DFT results

Formula	Symmetry	Method	Result
ordered Ba3BiSb0.5As0.5	No. 14	r2SCAN+rVV10	shortest Ba–As distance 3.20 Å; shortest Ba–Sb distance 3.37 Å; shortest Ba–Bi distance 3.51 Å
Sr2Ag3AuAl4	No. 115	DFT-r2SCAN	shortest Ag–Al distance 2.60 Å; shortest Au–Al distance 2.60 Å; shortest Sr–Ag distance 3.42 Å
TlMnIO6	No. 149	DFT-r2SCAN	shortest I–O distance 1.89 Å; shortest Mn–O distance 1.90 Å; shortest Tl–O distance 2.84 Å
ZnGaPS	No. 160	DFT-r2SCAN	shortest Ga–P distance 2.34 Å; shortest Zn–P distance 2.34 Å; shortest Ga–S distance 2.35 Å
tetragonal BaNi2As2	No. 139	DFT-r2SCAN	shortest Ni–As distance 2.34 Å; shortest Ba–As distance 3.45 Å
Sr3ZrTi2O9	P-3m1	DFT-r2SCAN	shortest Ti–O distance 1.94 Å; shortest Zr–O distance 2.07 Å; shortest Sr–O distance 2.77 Å
ZnSi64	No. 215	DFT-r2SCAN	smallest silicon–silicon separation d_min 2.35 Å; shortest Zn–Si distance 2.45 Å
SrAl2As2O7	No. 155	DFT-r2SCAN	shortest Al–O distance 1.69 Å; shortest As–O distance 1.79 Å; shortest Sr–O distance 2.60 Å